First-principles data

HSE06 + SOC predicts that conduction-band electrons in SiAsSe3 (R-3, no. 148) has a thermopower S with 1e+18 carriers/cm³ at 600 K of -663 μV K⁻¹, a thermopower S with 1e+19 carriers/cm³ at 600 K of -465 μV K⁻¹, a thermopower S with 1e+20 carriers/cm³ at 600 K of -271 μV K⁻¹ and a thermopower S with 1e+21 carriers/cm³ at 600 K of -105 μV K⁻¹.

r2SCAN + SOC gives mobile holes (h⁺) in Li3CuO3 (P42/mnm, no. 136) (remark: The undoped crystal's own electrons and holes change the coefficient by 10 μV/K or more up to 10¹⁸ per cm³ at 900 K, and the second set's often at heavier doping and lower temperature too. Those values hang on the gap, and on giving electrons and holes the same relaxation time. r2SCAN usually makes a gap too narrow; The holes are so heavy that they may hop rather than move in bands, which the calculation assumes) a thermopower S with 1e+18 carriers/cm³ at 600 K of 901 μV K⁻¹, a thermopower S with 1e+19 carriers/cm³ at 600 K of 702 μV K⁻¹, a thermopower S with 1e+20 carriers/cm³ at 600 K of 504 μV K⁻¹ and a thermopower S with 1e+21 carriers/cm³ at 600 K of 309 μV K⁻¹.

HSE06 + SOC gives electrons in rock-salt MgS (Fm-3m) a thermopower S with 1e+18 carriers/cm³ at 600 K of -543 μV K⁻¹, a thermopower S with 1e+19 carriers/cm³ at 600 K of -346 μV K⁻¹, a thermopower S with 1e+20 carriers/cm³ at 600 K of -163 μV K⁻¹ and a thermopower S with 1e+21 carriers/cm³ at 600 K of -48 μV K⁻¹.

r2SCAN + SOC predicts that electrons in Cs3(B12H12)Cl (R-3m) has a thermopower S with 1e+18 carriers/cm³ at 600 K of -502 μV K⁻¹, a thermopower S with 1e+19 carriers/cm³ at 600 K of -308 μV K⁻¹, a thermopower S with 1e+20 carriers/cm³ at 600 K of -151 μV K⁻¹ and a thermopower S with 1e+21 carriers/cm³ at 600 K of -62 μV K⁻¹.

HSE06 + SOC gives conduction-band electrons in thallic fluoride (Pnma, no. 62) a thermopower S with 1e+18 carriers/cm³ at 600 K of -442 μV K⁻¹, a thermopower S with 1e+19 carriers/cm³ at 600 K of -249 μV K⁻¹ and a thermopower S with 1e+20 carriers/cm³ at 600 K of -90 μV K⁻¹.

r2SCAN + SOC predicts that mobile holes (h⁺) in PdGeS (Pca21, no. 29) (remark: The undoped crystal's own electrons and holes change the coefficient by 10 μV/K or more up to 10¹⁸ per cm³ at 300 K, up to 10¹⁹ at 600 K and up to 10²⁰ at 900 K, and the second set's often at heavier doping and lower temperature too. Those values, of which some even have their sign reversed, hang on the gap, and on giving electrons and holes the same relaxation time. r2SCAN usually makes a gap too narrow. HSE06 gives these bands a gap of 0.46 eV) has a thermopower S with 1e+18 carriers/cm³ at 600 K of -87 μV K⁻¹, a thermopower S with 1e+19 carriers/cm³ at 600 K of 225 μV K⁻¹, a thermopower S with 1e+20 carriers/cm³ at 600 K of 237 μV K⁻¹ and a thermopower S with 1e+21 carriers/cm³ at 600 K of 112 μV K⁻¹.

HSE06 + SOC gives mobile holes (h⁺) in strontium aluminum niobate (Fm-3m, no. 225) a thermopower S with 1e+18 carriers/cm³ at 600 K of 796 μV K⁻¹, a thermopower S with 1e+19 carriers/cm³ at 600 K of 597 μV K⁻¹, a thermopower S with 1e+20 carriers/cm³ at 600 K of 400 μV K⁻¹ and a thermopower S with 1e+21 carriers/cm³ at 600 K of 208 μV K⁻¹.

r2SCAN + SOC gives holes in La2AlN3 (C2/c) a thermopower S with 1e+18 carriers/cm³ at 600 K of 732 μV K⁻¹, a thermopower S with 1e+19 carriers/cm³ at 600 K of 534 μV K⁻¹, a thermopower S with 1e+20 carriers/cm³ at 600 K of 338 μV K⁻¹ and a thermopower S with 1e+21 carriers/cm³ at 600 K of 158 μV K⁻¹.